formula, symmetry, theory, cell volume V [Å³], number of formula units Z, volume per atom [Å³]
MoPd, Pmma, rMS-RPBEl, 59.61, 2, 14.90